First-principles data

* ordered In$_{0.4}$Ga$_{0.2}$Al$_{0.4}$P [I$\bar{4}$m2]: SevenNet-l3i5 (machine-learned potential) volume per atom 23.0 A^3/atom
* Ta$_{3}$MoN$_{2}$ [P3m1], nitrogen-site carbon (next to 6 Ta), 1 in 8: GAM D(E) averaged from about 0.4 eV below to about 0.4 eV above E$_{F}$ 0.514 states/eV per atom
* W$_{2}$Ti$_{3}$C$_{5}$ [P$\bar{6}$m2]: PBEsol+DMFT long-time d-shell moment in the paramagnet (maximum over sites) 0.153 μ_B, largest instantaneous d-shell magnetic moment 1.516 μ_B, m*/m$_{band}$ 1.085
* Mo$_{3}$MnAl$_{2}$C$_{2}$ [P3m1]: GGA-PBEsol calculated electronic band gap 0.00 eV
* NaAg$_{2}$Cl$_{5}$ [Cmcm]: HSE maximum absolute local magnetic moment on Ag (atomic-sphere integration) 0.37 μ_B, maximum absolute local magnetic moment on Cl (atomic-sphere integration) 0.12 μ_B
* RuGa$_{3}$ (100) [P4$_{2}$/mnm], top layer a half layer of Ga, then RuGa$_{2}$: r²SCAN electron work function 4.68 eV
* TaPd$_{8}$ [I4/mmm]: r²SCAN interband ε$_{2}$ at 3 eV 20, interband ε$_{2}$ at 5 eV 6.0
* interface between Sr(111) and SrO-terminated SrTiO$_{3}$(001): r2SCAN+rVV10 with HSE06 band edges n-type barrier height 0.14 eV
* LiSr3IrO6 [C2/c]: r²SCAN root mean square displacement (RMSD) of Ir along the crystallographic a axis at 298 K 0.060 angstrom, u$_{rms}$(Ir) along b at 298 K 0.057 angstrom, root-mean-square displacement of iridium along the c axis at 298 K 0.057 angstrom, root mean square displacement (RMSD) of O along the crystallographic a axis at 298 K 0.089 angstrom, u$_{rms}$(O) along b at 298 K 0.088 angstrom, root-mean-square displacement of oxygen along the c axis at 298 K 0.088 angstrom
* KHfS$_{2}$F [P2$_{1}$/m], hafnium-site aluminum, in the growth that favours it most: r2SCAN with HSE06 band edges (remark: further charges may be stable) defect formation enthalpy with the Fermi energy at midgap 1.18 eV
* C$_{4}$H$_{8}$Br$_{4}$STe [P$\bar{1}$]: r2SCAN+rVV10 K/G 2.21, longitudinal speed of sound 2.40 km/s, transverse wave speed c$_{T}$ 1.28 km/s, Debye-averaged speed of sound 1.42 km/s, θ$_{D}$ 168 K, minimum phonon thermal conductivity 0.43 W/(m K)
* Sc$_{3}$Ni$_{8}$Ga$_{4}$ [Fm$\bar{3}$m]: r²SCAN mean net atomic charge of Sc from Bader analysis 1.56 e, mean net atomic charge of Ni from Bader analysis -0.50 e, mean net atomic charge of Ga from Bader analysis -0.18 e
* YZr$_{4}$Co$_{5}$ [P4/mmm]: r²SCAN ⟨ε$_{2}$^inter⟩ (800–2500 nm) 18
* Ba$_{3}$AgGaTe$_{5}$ [Pnma]: r2SCAN+rVV10 E$_{f}$ -1.34 eV/atom
* Mn$_{3}$CrP$_{6}$Te$_{2}$O$_{24}$ [P1]: r2SCAN+U shear modulus μ 28.4 GPa, Young's modulus 69.4 GPa, Poisson's ratio σ 0.22, mass density 3.73 g cm⁻³, incompressibility K 41.2 GPa, universal elastic anisotropy (A$_{U}$) 1.2
* CaBi$_{2}$ZrO$_{6}$ [R3]: r²SCAN compression modulus 67 GPa
* LaAg$_{3}$Zn$_{2}$ [Cmcm]: r²SCAN main component V$_{zz}$ of the EFG tensor at La 5.42 ×10²¹ V/m², EFG asymmetry parameter η at the La site 0.61, absolute value of the nuclear quadrupole coupling constant of lanthanum 27.0 MHz, highest pure quadrupole resonance frequency of lanthanum 5.57 MHz, main component V$_{zz}$ of the EFG tensor at Zn -1.54 ×10²¹ V/m², EFG asymmetry parameter η at the Zn site 0.10
* Ca$_{2}$AgO$_{3}$ [C2/m]: r²SCAN elastic constant C$_{11}$ 226 GPa, elastic constant C$_{12}$ 74.9 GPa, elastic constant C$_{13}$ 77.6 GPa, elastic constant C$_{22}$ 245 GPa, elastic constant C$_{23}$ 51.2 GPa, elastic constant C$_{33}$ 153 GPa
* Pd6AlIn [R-3m], 2 + 2 superlattice: GGA-PBEsol calculated electronic band gap 0.00 eV
* MgCdZnSe$_{3}$ [Imm2]: r²SCAN mass density 4.697 g cm⁻³, mean distance to the closest neighbouring atom 2.534 angstrom, unit cell dimension a 4.167 angstrom, unit cell dimension b 4.173 angstrom, lattice parameter c 17.85 angstrom, average distance from the Se site to its 4 nearest neighbors 2.563 angstrom
* Ti$_{2}$VW [F$\bar{4}$3m]: r²SCAN N(E$_{F}$) 1.20 per eV per atom
* α-quartz GeO2 [P3121], N on O's site next to Y on Ge's site: HSE (remark: N_O–Y_Ge can rearrange into a lower defect; the host may rearrange around N_O–Y_Ge(+1)) magnetic moment (q = +1) 1 μ_B
* HfNb$_{2}$Se$_{6}$ [C2/m]: HSE maximum absolute local magnetic moment on Nb (atomic-sphere integration) 0.29 μ_B
* yttrium sulfide [P2$_{1}$/m]: r²SCAN E$_{hull}$ 16 meV atom⁻¹, cohesive energy 5.81 eV/atom, mass density 3.91 g cm⁻³ [experiment: Y2S3 (monoclinic, P21/m): density 3.87 g/cm³ (theoretical density)]
* AgGaOS (001) [P2$_{1}$/c], 11.6 Å film: LDA (remark: doubtful: it includes the strain energy of another functional's geometry) surface energy per unit area 0.57 J/m²
* In4Bi5 [C2/m]: r2SCAN+rVV10 compression modulus 47 GPa
* BeGeN$_{2}$, film with its surfaces parallel to the (110) planes, about 7 Å thick (on the ordered crystal's own axes), with Ca for the outermost Be: GGA-PBEsol ionization energy 2.77 eV
* FeCo$_{3}$ [P$\bar{6}$m2]: revTPSS maximum local magnetic moment 2.44 μ_B, magnetization 2.01 T, magnitude of the spin polarisation P at the Fermi energy 65 %, energy by which FM order is favored over the best competing order 44 meV per magnetic atom
* MgC2 [P42/mnm], Se substituting for C, 1 in 32: HSE calculated largest energy gap near the Fermi level 1.772 eV, calculated energy separation between the highest filled and lowest empty states 1.257 eV, net spin magnetization integrated over the cell 2 μ_B, highest spin moment of any atom 0.730 μ_B
* PbCaF4 [I41/amd]: GGA-PBEsol min. optical phonon freq. at Γ (imag. as negative) 81.72 cm-1, orientationally averaged electronic relative permittivity ε$_{r}$,∞ 2.906, n$_{∞}$ (orientational average) 1.705, optical birefringence (extraordinary minus ordinary) 0.004
* Rb$_{2}$Hg$_{3}$S$_{4}$ [Ibam], sulfur vacancy: r2SCAN+rVV10 with HSE06 band edges zero-phonon line for electron capture in charge state +2 1.42 eV, classical electron capture barrier for charge state +2 0.00 eV
* MgAl2SnO6 [P-3m1]: HSEsol calculated direct band gap 1.442 eV